{"compound": "Ta3Mo", "space_group": "Imma, no. 74", "method": "DFT (PBEsol)", "volume of the conventional unit cell (16 atoms) [Å³]": 272.0}
{"compound": "Sc2PtCu", "space_group": "Fm-3m, no. 225", "method": "DFT (r2SCAN)", "volume of the conventional unit cell [Å³]": 276.8, "number of atoms in the cell": 16, "volume per atom [Å³]": 17.30}
{"compound": "Zr2V3F15", "space_group": "P2/m, no. 10", "method": "r²SCAN+U", "volume of the conventional unit cell (Z = 1) [Å³]": 342.0, "volume per atom [Å³]": 17.10}
{"compound": "BaMg2Cu2", "space_group": "Fmmm, no. 69", "method": "hybrid DFT (HSE06)", "volume of the conventional unit cell [Å³]": 489.8, "number of formula units Z": 4, "volume per atom [Å³]": 24.49}
{"compound": "ZnSiN2", "space_group": "R-3m", "method": "DFT (PBEsol)", "volume of the conventional unit cell (hexagonal axes) [Å³]": 102.4, "number of formula units Z": 3, "volume per atom [Å³]": 8.534}
{"compound": "KCu2ZnH5", "space_group": "I4/mcm, no. 140", "method": "DFT (r2SCAN)", "volume of the conventional unit cell [Å³]": 409.0, "number of formula units Z": 4, "volume per atom [Å³]": 11.36}
{"compound": "Mg3VN2Se2", "space_group": "Pca21, no. 29", "method": "r²SCAN+rVV10", "volume of the conventional unit cell [Å³]": 1038, "number of atoms in the cell": 64}
{"compound": "InAl2GaN3Sb", "space_group": "P1, no. 1", "method": "SevenNet-l3i5 (machine-learned potential)", "volume of the conventional unit cell (16 atoms) [Å³]": 261.1}
{"compound": "TiCo4Al3", "space_group": "P4/mmm, no. 123", "method": "DFT (r2SCAN)", "volume of the conventional unit cell [Å³]": 93.30, "number of formula units Z": 1}
{"compound": "Ce4Fe3B6", "space_group": "R-3m, no. 166", "method": "DFT (r2SCAN)", "volume of the conventional unit cell (hexagonal axes) [Å³]": 538.2, "number of formula units Z": 3}
{"compound": "CuHg2GaS4", "space_group": "Ama2, no. 40", "method": "DFT (PBEsol)", "volume of the conventional unit cell [Å³]": 689.2, "number of atoms in the cell": 32}
{"compound": "CuInCl4", "space_group": "C2/m, no. 12", "method": "PBE+D3(BJ)", "volume of the conventional unit cell (12 atoms) [Å³]": 276.0}
{"compound": "Na3Mn2P3", "space_group": "Pmma, no. 51", "method": "DFT (r2SCAN)", "volume of the conventional unit cell [Å³]": 308.0, "number of formula units Z": 2, "volume per atom [Å³]": 19.25}
{"compound": "Bi2O2Se", "space_group": "P-3, no. 147", "method": "r²SCAN+D4", "volume of the conventional unit cell (Z = 3) [Å³]": 306.9, "volume per atom [Å³]": 20.46}
{"compound": "NbCo2Ga", "space_group": "Fm-3m, no. 225", "method": "CHGNet 0.3.0 (machine-learned potential)", "volume of the conventional unit cell (Z = 4) [Å³]": 211.0}
{"compound": "Cu2HfSi", "space_group": "Cmcm, no. 63", "method": "DFT (r2SCAN)", "volume of the conventional unit cell (16 atoms) [Å³]": 227.2}
{"compound": "NbSnAs", "space_group": "P4/nmm", "method": "DFT (PBEsol)", "volume of the conventional unit cell (6 atoms) [Å³]": 116.7}
{"compound": "La3(SeO3)4F", "space_group": "P63mc", "method": "DFT (r2SCAN)", "volume of the conventional unit cell [Å³]": 732.0, "number of atoms in the cell": 40}
{"compound": "CsRbAu2O4", "space_group": "Amm2, no. 38", "method": "DFT (r2SCAN)", "volume of the conventional unit cell (16 atoms) [Å³]": 373.3}
{"compound": "BaLaSi4N7", "space_group": "P63mc, no. 186", "method": "DFT (r2SCAN)", "volume of the conventional unit cell [Å³]": 334.1, "number of formula units Z": 2, "volume per atom [Å³]": 12.85}
{"compound": "NiAgCu4", "space_group": "Cm, no. 8", "method": "EAM (force field)", "remark": "doubtful: it relaxed to a cell whose proportions differ from the given one's by over 8%", "volume of the conventional unit cell [Å³]": 155.0, "number of formula units Z": 2, "volume per atom [Å³]": 12.92}
{"compound": "ZnPS3", "space_group": "R-3, no. 148", "method": "rVV10", "volume of the conventional unit cell (hexagonal axes, 30 atoms) [Å³]": 609.4, "volume per atom [Å³]": 20.31}
{"compound": "VRhZn", "space_group": "P4/nmm, no. 129", "method": "optPBE-vdW", "volume of the conventional unit cell (Z = 2) [Å³]": 83.63, "volume per atom [Å³]": 13.94}
{"compound": "MgFe5As6", "space_group": "P21/m, no. 11", "method": "DFT (r2SCAN)", "volume of the conventional unit cell (24 atoms) [Å³]": 370.6, "volume per atom [Å³]": 15.44}
{"compound": "InAl2P2N", "space_group": "P3m1, no. 156", "method": "DFT (PBEsol)", "volume of the conventional unit cell (Z = 1) [Å³]": 111.3}
{"compound": "Ba2HfZrS6", "space_group": "P21/c, no. 14", "method": "DFT (r2SCAN)", "volume of the conventional unit cell (20 atoms) [Å³]": 496.7}
{"compound": "LaInC", "space_group": "P4/nmm", "method": "DFT (PBEsol)", "volume of the conventional unit cell [Å³]": 139.9, "number of formula units Z": 2, "volume per atom [Å³]": 23.31}
{"compound": "Sr3Zr2O7", "space_group": "I4/mmm, no. 139", "method": "DFT (r2SCAN)", "volume of the conventional unit cell (24 atoms) [Å³]": 358.8, "volume per atom [Å³]": 14.95}
{"compound": "La5Si3", "space_group": "I4/mcm", "method": "MACE-MPA-0 (machine-learned potential)", "volume of the conventional unit cell (Z = 4) [Å³]": 887.6}
{"compound": "Pd5Hf", "space_group": "Cmmm, no. 65", "method": "r²SCAN+rVV10", "volume of the conventional unit cell [Å³]": 184.2, "number of atoms in the cell": 12, "volume per atom [Å³]": 15.35}
{"compound": "Ni2SeS", "space_group": "P-6m2, no. 187", "method": "DFT (r2SCAN)", "volume of the conventional unit cell [Å³]": 56.83, "number of formula units Z": 1}
{"compound": "Fe2Co2In", "space_group": "R-3m, no. 166", "method": "DFT-LDA", "volume of the conventional unit cell (hexagonal axes, Z = 3) [Å³]": 180.1, "volume per atom [Å³]": 12.01}